Compound; Space group; Functional; Remark; Result
TiAu4Al3 intermetallic; P4/mmm, tetragonal; DFT-HSE06; -; volume of the conventional unit cell (Z = 1) 130.1 Å³
HgBiP (mercury bismuth phosphide); R3m, rhombohedral; DFT-HSE06; doubtful: it relaxed to a cell whose proportions differ from the given one's by over 8%; volume of the conventional unit cell (hexagonal axes, 9 atoms) 285.8 Å³
w-AlN; -; DFT-PBE; -; volume of the conventional unit cell (Z = 2) 42.59 Å³
Hg7Cu intermetallic; Cmmm, orthorhombic; DFT-HSE06; -; volume of the conventional unit cell (16 atoms) 365.8 Å³
SnGeS2; R-3m; WC; -; volume of the conventional unit cell (hexagonal axes, 12 atoms) 261.7 Å³
ordered Ca3AsCl1.5Br1.5; P4mm, tetragonal; DFT-PBEsol; -; volume of the conventional unit cell (14 atoms) 386.0 Å³
Cs2RbRhCl6 (cesium rubidium rhodium chloride); Fm-3m, cubic; r²SCAN+rVV10; -; volume of the conventional unit cell (Z = 4) 1231 Å³
antiperovskite Ba3OSn; -; DFT-r2SCAN; -; volume of the conventional unit cell (5 atoms) 163.2 Å³